DFT results

Within vdW-DF-C09, PbZnSbF (P4/nmm) is found to have a unit-cell volume of 169.1 Å³ and a number of formula units Z of 2.

spinel Sn₃N₄ (Fd-3m) was studied in SevenNet-l3i5+D3(BJ) (machine-learned potential), where its unit-cell volume equals 748.1 Å³ and its number of formula units Z equals 8.

Zr₃In (I4/mmm) was studied in r2SCAN, where its unit-cell volume equals 180.2 Å³ and its number of formula units Z equals 2.

Within PET-MAD-S 1.6 (machine-learned potential), Pb2CdSn3S6 (C2/m) is found to have a unit-cell volume of 602.3 Å³ and a number of atoms in the cell of 24.

Within r2SCAN, TlYI₄ (P2₁/c) is found to have a unit-cell volume of 1095 Å³ and a number of formula units Z of 4.

Within PBEsol, GaAl₂As₃ (I-4m2) is found to have a unit-cell volume of 275.9 Å³, a number of formula units Z of 2 and a volume per atom of 22.99 Å³.

Ca16Mg7WBi16 (P1) was studied in r2SCAN+rVV10, where its unit-cell volume equals 1227 Å³ and its number of formula units Z equals 1.

Within r2SCAN+rVV10, Rb₃V₅O₁₄ (P31m) is found to have a unit-cell volume (Z = 1) of 334.4 Å³.

K₅Nb(CN)₈ (I-4) was studied in r2SCAN, where its unit-cell volume (44 atoms) equals 768.7 Å³.

Within optB88-vdW, Rb₂GeClBr₃ (Immm) is found to have a unit-cell volume (14 atoms) of 492.0 Å³.

Within RPBE, gamma-CuI (F-43m) is found to have a unit-cell volume of 237.7 Å³, a number of atoms in the cell of 8 and a volume per atom of 29.71 Å³.

Within r2SCAN, Zr₆Ti₁₂O (R-3m) is found to have a unit-cell volume (hexagonal axes) of 1055 Å³ and a number of formula units Z of 3.

Within r2SCAN, high-temperature monoclinic BiPO₄ is found to have a unit-cell volume (12 atoms) of 163.0 Å³ and a volume per atom of 13.58 Å³.

Within rev-vdW-DF2, ZrGeTe₄ (Cmc2₁) is found to have a unit-cell volume (24 atoms) of 710.4 Å³.

CaCdF₄ (Pmmn) was studied in PBEsol+D3, where its unit-cell volume equals 157.9 Å³ and its number of formula units Z equals 2.

Within r2SCAN, ordered Cu₂Si₀.₅Ge₀.₅S₃ (P1) is found to have a unit-cell volume of 214.1 Å³ and a number of atoms in the cell of 12.